Calculated properties

Ga4GeSb2Te [I-4]
functional: HSE06
total magnetic moment: 0.00 μB/formula unit